DFT results

[r2SCAN] NiZr6S2 in P-62m: N(EF) = 0.52 per eV per atom